Calculated properties

| formula | symmetry | theory | cell volume [Å³] | number of formula units Z |
|---|---|---|---|---|
| TaNbN2 | P31m, #157 | SevenNet-0 (machine-learned potential) | 139.9 | 3 |